Simulation summary

According to r2SCAN+rVV10, C₁₂H₁₆BN₆NaS₃ (P-1, No. 2) has an elastic constant (C45) of 1.9 GPa, an elastic constant (C46) of 0.9 GPa and an elastic constant (C56) of 0.1 GPa.
According to r2SCAN+rVV10, Sr2AgAuBi2 (P-6m2) has an elastic constant (C11) of 108 GPa, an elastic constant (C12) of 53.3 GPa, an elastic constant (C13) of 19.2 GPa, an elastic constant (C33) of 53.3 GPa and an elastic constant (C44) of 23.2 GPa.
According to DFT (r2SCAN), Mg₈Ni₂Pd (C2/m, No. 12) has an elastic constant (C44) of 35.5 GPa, an elastic constant (C55) of 5.4 GPa, an elastic constant (C66) of 45.7 GPa, an elastic constant (C15) of -15.6 GPa, an elastic constant (C25) of 5.2 GPa and an elastic constant (C35) of 4.8 GPa.
At the r2SCAN+rVV10 level, Bi₃Te₂Se (P-3m1, No. 164) shows an elastic constant (C11) of 75.8 GPa, an elastic constant (C12) of 22.8 GPa, an elastic constant (C13) of 23.0 GPa, an elastic constant (C33) of 34.5 GPa, an elastic constant (C44) of 23.8 GPa and an elastic constant (C14) of 13.1 GPa.
At the DFT (r2SCAN) level, BaSnRuO₆ (P-31c, No. 163) (remark: elastically unstable) shows an elastic constant (C11) of 171 GPa, an elastic constant (C12) of 117 GPa, an elastic constant (C13) of 48.7 GPa, an elastic constant (C33) of 88.2 GPa, an elastic constant (C44) of 25.2 GPa and an elastic constant (C15) of 23.4 GPa.
At the DFT (r2SCAN) level, ordered ZnTe₀.₂Se₀.₈ (R3m, No. 160) shows an elastic constant (C11) of 107 GPa, an elastic constant (C12) of 41.5 GPa, an elastic constant (C13) of 35.3 GPa, an elastic constant (C33) of 115 GPa, an elastic constant (C44) of 24.9 GPa and an elastic constant (C14) of -10.0 GPa.
At the r2SCAN+rVV10 level, Mg₃Sb₂ (magnesium antimonide) (C2/m, No. 12) shows an elastic constant (C46) of 8.1 GPa.
According to DFT (r2SCAN), TaAuZn₂ (P4/mmm, No. 123) has an elastic constant (C11) of 257 GPa, an elastic constant (C12) of 97.7 GPa, an elastic constant (C13) of 128 GPa, an elastic constant (C33) of 179 GPa, an elastic constant (C44) of 83.3 GPa and an elastic constant (C66) of 29.2 GPa.
According to r2SCAN+rVV10, Eu₄Bi₃ (I-43d, No. 220) has an elastic constant (C11) of 85.1 GPa, an elastic constant (C12) of 17.8 GPa and an elastic constant (C44) of 20.6 GPa.
According to DFT (r2SCAN), YPdSi (Pmmn, No. 59) has an elastic constant (C44) of 51.3 GPa, an elastic constant (C55) of 73.1 GPa and an elastic constant (C66) of 53.4 GPa.
At the DFT (r2SCAN) level, CoNi₂Ir (P2/m, No. 10) shows an elastic constant (C44) of 113 GPa, an elastic constant (C55) of 88.9 GPa, an elastic constant (C66) of 143 GPa, an elastic constant (C15) of 31.6 GPa, an elastic constant (C25) of -36.0 GPa and an elastic constant (C35) of -8.5 GPa.
According to r2SCAN+rVV10, BaAg2GeSe2S2 (C2) has an elastic constant (C46) of -4.1 GPa.
At the r2SCAN+U level, MgFeGeO₄ (Imma, No. 74) shows an elastic constant (C11) of 303 GPa, an elastic constant (C12) of 101 GPa, an elastic constant (C13) of 128 GPa, an elastic constant (C22) of 313 GPa, an elastic constant (C23) of 138 GPa and an elastic constant (C33) of 280 GPa.
At the r2SCAN+rVV10 level, Ta₂NiSe₇ (C2/m, No. 12) shows an elastic constant (C11) of 38.2 GPa, an elastic constant (C12) of 13.7 GPa, an elastic constant (C13) of 22.6 GPa, an elastic constant (C22) of 155 GPa, an elastic constant (C23) of 30.8 GPa and an elastic constant (C33) of 81.4 GPa.
At the r2SCAN+rVV10 level, KLiTe (P4/nmm, No. 129) shows an elastic constant (C11) of 44.6 GPa, an elastic constant (C12) of 8.9 GPa, an elastic constant (C13) of 15.1 GPa, an elastic constant (C33) of 34.3 GPa, an elastic constant (C44) of 10.5 GPa and an elastic constant (C66) of 19.5 GPa.
According to r2SCAN+rVV10, C₁₀H₁₆ClN (P2₁, No. 4) has an elastic constant (C11) of 16.4 GPa, an elastic constant (C12) of 7.5 GPa, an elastic constant (C13) of 5.8 GPa, an elastic constant (C22) of 14.9 GPa, an elastic constant (C23) of 7.4 GPa and an elastic constant (C33) of 16.9 GPa.
At the DFT (r2SCAN) level, CuBSeS (I212121) shows an elastic constant (C11) of 159 GPa, an elastic constant (C12) of 77.7 GPa, an elastic constant (C13) of 81.0 GPa, an elastic constant (C22) of 171 GPa, an elastic constant (C23) of 86.9 GPa and an elastic constant (C33) of 157 GPa.
At the DFT (r2SCAN) level, Sc₃MgN (Cm, No. 8) shows an elastic constant (C46) of -9.9 GPa.
At the DFT (r2SCAN) level, Y₆Si₂SeS₃ (C2/m, No. 12) shows an elastic constant (C11) of 182 GPa, an elastic constant (C12) of 31.1 GPa, an elastic constant (C13) of 31.3 GPa, an elastic constant (C22) of 147 GPa, an elastic constant (C23) of 65.0 GPa and an elastic constant (C33) of 145 GPa.
At the DFT (r2SCAN) level, MgSn2O5 (Cmcm) shows an elastic constant (C11) of 253 GPa, an elastic constant (C12) of 120 GPa, an elastic constant (C13) of 93.6 GPa, an elastic constant (C22) of 276 GPa, an elastic constant (C23) of 78.3 GPa and an elastic constant (C33) of 263 GPa.
At the DFT (r2SCAN) level, MgZrAg (P4/nmm) shows an elastic constant (C11) of 122 GPa, an elastic constant (C12) of 47.7 GPa, an elastic constant (C13) of 58.6 GPa, an elastic constant (C33) of 93.7 GPa, an elastic constant (C44) of 63.1 GPa and an elastic constant (C66) of 45.4 GPa.
According to DFT (r2SCAN), ScCo4Ga8 (I4/mmm) has an elastic constant (C11) of 236 GPa, an elastic constant (C12) of 83.4 GPa, an elastic constant (C13) of 69.6 GPa, an elastic constant (C33) of 217 GPa, an elastic constant (C44) of 67.6 GPa and an elastic constant (C66) of 66.1 GPa.
At the DFT (r2SCAN) level, BaCa₂MgSi₂O₈ (P-3, No. 147) shows an elastic constant (C15) of -7.2 GPa.
At the r2SCAN+rVV10 level, SbAsSe₃ (Pnma, No. 62) shows an elastic constant (C11) of 38.5 GPa, an elastic constant (C12) of 23.5 GPa, an elastic constant (C13) of 22.5 GPa, an elastic constant (C22) of 93.6 GPa, an elastic constant (C23) of 18.3 GPa and an elastic constant (C33) of 41.6 GPa.
According to r2SCAN+rVV10, C₄H₁₀N₈NiS₂ (C2/c, No. 15) has an elastic constant (C44) of 8.7 GPa, an elastic constant (C55) of 16.4 GPa, an elastic constant (C66) of 10.4 GPa, an elastic constant (C15) of -25.8 GPa, an elastic constant (C25) of 1.3 GPa and an elastic constant (C35) of -2.6 GPa.
According to DFT (r2SCAN), ordered Ba₀.₈Ca₀.₂F₂ (I4/m, No. 87) has an elastic constant (C16) of 1.0 GPa.
According to r2SCAN+rVV10, P2S3 (P21/c) has an elastic constant (C46) of 1.7 GPa.
At the DFT (r2SCAN) level, MoAlGe (P3212) shows an elastic constant (C11) of 339 GPa, an elastic constant (C12) of 75.4 GPa, an elastic constant (C13) of 88.0 GPa, an elastic constant (C33) of 408 GPa, an elastic constant (C44) of 102 GPa and an elastic constant (C15) of -2.3 GPa.
According to DFT (r2SCAN), Zr3CoAl3Ge2 (P-62m) has an elastic constant (C11) of 208 GPa, an elastic constant (C12) of 95.4 GPa, an elastic constant (C13) of 83.2 GPa, an elastic constant (C33) of 231 GPa and an elastic constant (C44) of 108 GPa.
According to DFT (r2SCAN), novgorodovaite (Ca₂(C₂O₄)Cl₂·2H₂O) has an elastic constant (C44) of 19.0 GPa, an elastic constant (C55) of 17.6 GPa, an elastic constant (C66) of 37.1 GPa, an elastic constant (C15) of 9.1 GPa, an elastic constant (C25) of 3.5 GPa and an elastic constant (C35) of -0.8 GPa.
At the r2SCAN+rVV10 level, Bi₃Te (Pmm2, No. 25) shows an elastic constant (C11) of 61.5 GPa, an elastic constant (C12) of 18.5 GPa, an elastic constant (C13) of 55.9 GPa, an elastic constant (C22) of 102 GPa, an elastic constant (C23) of 16.1 GPa and an elastic constant (C33) of 57.7 GPa.
At the r2SCAN and HSE06 level, SrCu₂(BO₃)₂ (SCBO) (I-42m, No. 121) shows an elastic constant (C11) of 242 GPa, an elastic constant (C12) of 83.4 GPa, an elastic constant (C13) of 38.8 GPa, an elastic constant (C33) of 65.8 GPa, an elastic constant (C44) of 7.4 GPa and an elastic constant (C66) of 94.7 GPa. Experimentally, it has a C11 of 258 GPa (tetragonal, low temperature).